Computed values

Task: estimate the SevenNet-l3i5 (machine-learned potential) result for ordered ScSi0.25Ge0.75 (Cm, #8).
Answer: G_Hill 37.97 GPa, isotropic Young's modulus in the Voigt–Reuss–Hill (VRH) scheme 100.5 GPa, Poisson's ratio (Voigt–Reuss–Hill average) 0.324, isotropic aggregate V_P 5.608 km s⁻¹, shear sound speed (polycrystalline) 2.862 km s⁻¹ and θ_D from elastic constants 357.4 K

Q: What does PET-OMAD-S (machine-learned potential) give for Rb2MgCdAs2 (P-4m2)?
A: The G_Hill is 15.98 GPa, the isotropic Young's modulus in the Voigt–Reuss–Hill (VRH) scheme is 39.43 GPa, the elastic stiffness c11 is 59.40 GPa, the elastic stiffness c12 is 8.97 GPa, the elastic stiffness c13 is 14.01 GPa and the elastic stiffness c33 is 34.41 GPa.

Q: What does MEAM (force field) give for Fe3Co2Ni2 (R3m)?
A: The G_Hill is 69.59 GPa, the isotropic Young's modulus in the Voigt–Reuss–Hill (VRH) scheme is 186.6 GPa, the elastic stiffness c11 is 307.0 GPa, the elastic stiffness c12 is 143.8 GPa, the elastic stiffness c13 is 131.5 GPa and the elastic stiffness c33 is 327.6 GPa.

Q: What does SevenNet-l3i5 (machine-learned potential) give for K4Na2AsP (P-6m2)?
A: The G_Hill is 9.23 GPa, the isotropic Young's modulus in the Voigt–Reuss–Hill (VRH) scheme is 23.58 GPa, the elastic stiffness c11 is 31.68 GPa, the elastic stiffness c12 is 13.90 GPa, the elastic stiffness c13 is 11.29 GPa and the elastic stiffness c33 is 24.71 GPa.

Task: estimate the PET-OMat-S (machine-learned potential) result for La2AgNiSb2 (P-6m2).
Answer: G_Hill 31.61 GPa, isotropic Young's modulus in the Voigt–Reuss–Hill (VRH) scheme 82.43 GPa, elastic stiffness c11 126.6 GPa, elastic stiffness c12 69.63 GPa, elastic stiffness c13 47.74 GPa and elastic stiffness c33 77.89 GPa

Q: What does rVV10 give for C20H10I8O4 (P-1, #2)?
A: The G_Hill is 5.32 GPa, the isotropic Young's modulus in the Voigt–Reuss–Hill (VRH) scheme is 14.30 GPa, the Poisson's ratio (Voigt–Reuss–Hill average) is 0.344, the isotropic aggregate V_P is 2.618 km s⁻¹ and the shear sound speed (polycrystalline) is 1.277 km s⁻¹.